formula & space group & functional & result \\
\hline
tetragonal EuSnP & #129 & r²SCAN+rVV10 & absolute value of the spin moment μS at the Eu site (SOC included) 6.62 μB; net spin moment with SOC 6.66 μB per formula unit \\
orthorhombic Ti6CoIr5 & #65 & r²SCAN & absolute value of the spin moment μS at the Co site (SOC included) 1.68 μB \\
orthorhombic NiIr & #59 & r²SCAN & absolute value of the spin moment μS at the Ni site (SOC included) 0.44 μB \\
monoclinic Pb2CeCrO6 & #14 & r²SCAN+U & absolute value of the spin moment μS at the Cr site (SOC included) 1.72 μB; net spin moment with SOC 2.00 μB per formula unit \\
monoclinic Sr3Th2PuAs6 & #12 & r²SCAN+rVV10 & absolute value of the spin moment μS at the Pu site (SOC included) 4.19 μB \\
rhombohedral K3PuCl6 & #148 & r²SCAN+U & absolute value of the spin moment μS at the Pu site (SOC included) 4.56 μB; net spin moment with SOC 4.85 μB per formula unit \\
BaYBi & I4/mmm & r²SCAN+rVV10 & absolute value of the spin moment μS at the Y site (SOC included) 0.42 μB; net spin moment with SOC 1.05 μB per formula unit \\
trigonal KTlUI6 & #163 & r²SCAN+U & absolute value of the spin moment μS at the U site (SOC included) 1.94 μB; net spin moment with SOC 1.91 μB per formula unit \\
monoclinic Na3CePu2Se6 & #12 & r²SCAN+rVV10 & absolute value of the spin moment μS at the Ce site (SOC included) 1.00 μB; absolute value of the spin moment μS at the Pu site (SOC included) 4.64 μB \\
K2MnSn3O8 & R3m & r²SCAN+U & absolute value of the spin moment μS at the Mn site (SOC included) 4.17 μB \\
tetragonal RaReO4 & #88 & r²SCAN & absolute value of the spin moment μS at the Re site (SOC included) 0.30 μB \\
tetragonal Hf2TiIn & #123 & r²SCAN & absolute value of the spin moment μS at the Ti site (SOC included) 1.39 μB \\
monoclinic SrNiAu11 & #12 & r²SCAN & absolute value of the spin moment μS at the Ni site (SOC included) 0.49 μB \\
tetragonal W3Cr2 & #123 & r²SCAN & absolute value of the spin moment μS at the Cr site (SOC included) 0.24 μB; net spin moment with SOC 0.21 μB per formula unit \\
TaFe2 & Fd-3m & r²SCAN & absolute value of the spin moment μS at the Ta site (SOC included) 0.28 μB; absolute value of the spin moment μS at the Fe site (SOC included) 2.36 μB; net spin moment with SOC 4.09 μB per formula unit \\
trigonal Sr3BiFe2O9 & #164 & r²SCAN+U & absolute value of the spin moment μS at the Fe site (SOC included) 3.72 μB \\
rhombohedral NaSr3OsO6 & #167 & r²SCAN & absolute value of the spin moment μS at the Os site (SOC included) 1.31 μB \\
tetragonal Mn2Pt3Zn & #123 & r²SCAN & absolute value of the spin moment μS at the Mn site (SOC included) 4.01 μB \\
monoclinic PbEuI4 & #10 & r²SCAN+rVV10 & absolute value of the spin moment μS at the Eu site (SOC included) 6.89 μB; net spin moment with SOC 6.97 μB per formula unit \\
monoclinic Tl2HgNpBr8 & #10 & r²SCAN+rVV10 & absolute value of the spin moment μS at the Np site (SOC included) 2.83 μB; net spin moment with SOC 2.88 μB per formula unit \\
orthorhombic NaLaUS4 & #74 & r²SCAN+rVV10 & absolute value of the spin moment μS at the U site (SOC included) 1.78 μB; net spin moment with SOC 1.90 μB per formula unit \\
monoclinic FeIrTe4 & #14 & r²SCAN & absolute value of the spin moment μS at the Fe site (SOC included) 2.83 μB; net spin moment with SOC 2.84 μB per formula unit \\
tetragonal HfMnAl2 & #123 & r²SCAN & absolute value of the spin moment μS at the Mn site (SOC included) 3.61 μB \\
cubic Cs2AcPuO6 & #225 & r²SCAN & absolute value of the spin moment μS at the Pu site (SOC included) 1.11 μB \\
tetragonal Tl2FeVF6 & #139 & r²SCAN+U & absolute value of the spin moment μS at the Fe site (SOC included) 3.45 μB; absolute value of the spin moment μS at the V site (SOC included) 2.28 μB \\
monoclinic Na4NiI6F & #8 & r²SCAN+U+rVV10 & absolute value of the spin moment μS at the Ni site (SOC included) 1.52 μB \\
RbNaOsF6 & P312 & r²SCAN & absolute value of the spin moment μS at the Os site (SOC included) 0.94 μB; net spin moment with SOC 1.88 μB per formula unit \\
cubic NiPtCuAl & #216 & r²SCAN & absolute value of the spin moment μS at the Ni site (SOC included) 0.27 μB; net spin moment with SOC 0.30 μB per formula unit \\
triclinic MgCr3Am4O12 & #2 & r²SCAN+U & absolute value of the spin moment μS at the Cr site (SOC included) 2.34 μB; absolute value of the spin moment μS at the Am site (SOC included) 5.08 μB; net spin moment with SOC 25.38 μB per formula unit \\
trigonal Ac3Zn2MnO9 & #164 & r²SCAN+U & absolute value of the spin moment μS at the Mn site (SOC included) 2.60 μB; net spin moment with SOC 4.00 μB per formula unit \\
BiFeO3 & R3m & r²SCAN+U & absolute value of the spin moment μS at the Fe site (SOC included) 3.88 μB \\
monoclinic Ni8Rh2Sn & #12 & r²SCAN & absolute value of the spin moment μS at the Rh site (SOC included) 0.71 μB; net spin moment with SOC 6.00 μB per formula unit \\